DFT results

formula  symmetry  functional  remark  result
VPtGa  P63/mmc, No. 194  DFT-LDA  not the ground state; doubtful  unit cell volume (Z = 2) 83.02 Å³
FePd3Pt4  I4/mmm, No. 139  DFT (r2SCAN)  -  volume of the conventional unit cell (Z = 2) 237.4 Å³
Sr2In2PAs  P-6m2, No. 187  DFT (PBEsol)  -  volume of the unit cell 164.8 Å³; number of formula units Z 1
Nb5Co3B10  C2/m, No. 12  DFT (r2SCAN)  -  unit cell volume (72 atoms) 679.0 Å³